Simulation summary

Within r2SCAN meta-GGA, rhombohedral Ti2HfScN4 (space group R-3m) is found to have a magnetic moment of 0.00 μB/formula unit.
Within HSE06 hybrid DFT, trigonal HfMnSb2 (space group P-3m1) is found to have a magnetic moment of 4.62 μB per formula unit.
orthorhombic ZnGd2BaO5 (space group Pnma) was studied in HSE06+D3 (remark: in its own antiferromagnetic order), where its total spin moment equals 0.00 μB/formula unit.
Co5Os (space group R32) was studied in DFT (PBEsol) (remark: another spin order may be lower), where its magnetic moment per formula unit equals 4.97 μB.
monoclinic Zn2Ca3P4 (space group C2/m) was studied in r2SCAN meta-GGA, where its net moment per formula unit equals 0.00 μB.
triclinic CoZnP2O7 (space group P1) was studied in HISS (remark: another spin order may be lower), where its net moment equals 3.00 μB/formula unit.
Within DFT (PBE), wurtz-stannite MnCu2SiS4 (remark: other calculations of this phase find no net moment) is found to have a magnetic moment of 5.00 μB per formula unit.
Within r²SCAN+rVV10, tetragonal AuNiPt4 (space group P4/mmm) (remark: doubtful) is found to have a magnetic moment of 2.11 μB per formula unit.
Within r2SCAN meta-GGA, scheelite-type sodium pertechnetate is found to have a net magnetisation of 0.00 μB per formula unit.
La2Pt2Bi (space group P4/mbm) was studied in DFT (PBE), where its total spin moment per formula unit equals 0.00 μB.
Within r2SCAN meta-GGA, LiVSeS (space group P-3m1) is found to have a net magnetisation of 0.00 μB per formula unit.
Within WC, cubic Al2PtTi (space group Fm-3m) (remark: another spin order may be lower) is found to have a magnetic moment per formula unit of 2.11 μB.
Within HSEsol, orthorhombic Cu2Tl2GeTe4 (space group Fmm2) is found to have a magnetic moment of 0.00 μB/formula unit.
rhombohedral AgInSe2 (silver indium diselenide) (space group R-3m) was studied in r2SCAN meta-GGA, where its total spin moment per formula unit equals 0.00 μB.
CuAu-I AlInAs2 was studied in HSE06+D3, where its total spin moment equals 0.00 μB/formula unit.
Within r²SCAN+rVV10, cubic Ca3N2 (calcium nitride) (space group Ia-3) is found to have a net moment of 0.00 μB/formula unit.